Computed values

## LaAgTe$_{2}$ [P$\bar{4}$2$_{1}$m]
r²SCAN+rVV10 shifted to the HSE06 gap results
computed absorption threshold measured from the band-gap energy: 0.34 eV
photon energy at which the direct absorption coefficient reaches 10 μm⁻¹: 2.62 eV
direct optical absorption coefficient α at λ = 589 nm: 1.7 per μm
ideal PCE at 0.5 μm absorber thickness (direct transitions only): 17.8 %

## Sr$_{2}$Cu$_{2}$S$_{3}$ [C2/m]
r²SCAN shifted to the HSE06 gap results
computed absorption threshold measured from the band-gap energy: 0.53 eV
photon energy at which the direct absorption coefficient reaches 10 μm⁻¹: 3.00 eV
direct optical absorption coefficient α at λ = 589 nm: 0.00 per μm
ideal PCE at 0.5 μm absorber thickness (direct transitions only): 10.7 %

## Tl$_{2}$CdNpS$_{4}$ [P2/m]
r²SCAN+rVV10 shifted to the HSE06 gap results
computed absorption threshold measured from the band-gap energy: 0.26 eV
photon energy at which the direct absorption coefficient reaches 10 μm⁻¹: 2.88 eV
direct optical absorption coefficient α at λ = 589 nm: 3.1 per μm
ideal PCE at 0.5 μm absorber thickness (direct transitions only): 20.0 %

## LaPSe [Pnma]
r²SCAN+rVV10 shifted to the HSE06 gap results
computed absorption threshold measured from the band-gap energy: 0.77 eV
photon energy at which the direct absorption coefficient reaches 10 μm⁻¹: 2.55 eV
direct optical absorption coefficient α at λ = 589 nm: 5.7 per μm
ideal PCE at 0.5 μm absorber thickness (direct transitions only): 13.4 %